Simulation summary

We ran DFT-PBEsol on K2PtSe2 (space group C2/m) and found that its unit cell volume (Z = 2) is 265.2 Å³.
When Mg3Ti3In2 (space group Amm2) is calculated with PET-OMat-S (machine-learned potential), the unit cell volume is 318.4 Å³ and the number of formula units Z is 2.
When CaMgPd2Al2 (space group P-3m1) is calculated with GAM (remark: doubtful: it relaxed to a cell whose proportions differ from the given one's by over 8%), the unit cell volume (Z = 1) is 107.3 Å³.
When Sr3Mg2Cu2As4 (space group P-3m1) is calculated with HISS, the unit cell volume is 258.4 Å³ and the number of formula units Z is 1.
We ran DFT (LDA) on niobium(IV) carbide (NbC) (space group P-6m2) and found that its unit cell volume (2 atoms) is 22.31 Å³.
When RbPaF6 (space group Cmme) is calculated with r²SCAN+rVV10, the unit cell volume is 558.7 Å³ and the number of formula units Z is 4.
We ran DFT-r2SCAN on LaVO2(IO3)4·H2O (space group P21) and found that its unit cell volume (46 atoms) is 648.6 Å³ and its volume per atom is 14.10 Å³.
When MgAl2TiO6 (space group R3) is calculated with DFT-r2SCAN, the unit cell volume (hexagonal axes, 30 atoms) is 279.0 Å³.
We ran MACE-MPA-0 (machine-learned potential) on Sc3GaO6 (space group R3) and found that its unit cell volume (hexagonal axes) is 344.6 Å³ and its number of atoms in the cell is 30.
When Sn2GePb5 (space group P3m1) is calculated with r²SCAN+rVV10, the unit cell volume is 591.2 Å³ and the number of atoms in the cell is 16.
When MgLaScO4 (space group I4mm) is calculated with DFT-PBE, the unit cell volume is 178.2 Å³ and the number of atoms in the cell is 14.
When Li2MgCdAs2 (space group P-4m2) is calculated with PET-MAD-S 1.6 (machine-learned potential), the unit cell volume (6 atoms) is 120.0 Å³.
We ran r²SCAN+D3(BJ) on W3ZrS7Te (space group P3m1) and found that its unit cell volume is 237.4 Å³, its number of formula units Z is 1 and its volume per atom is 19.78 Å³.
When TiMnIr8 (space group P4/m) is calculated with DFT-r2SCAN, the unit cell volume is 142.0 Å³, the number of formula units Z is 1 and the volume per atom is 14.20 Å³.
We ran DFT-r2SCAN on Pb4GeTe5 (space group R-3m) and found that its unit cell volume (hexagonal axes, Z = 3) is 994.6 Å³.
When Ag5SbS4 (space group Cmc21) is calculated with r²SCAN0, the unit cell volume (Z = 4) is 856.0 Å³.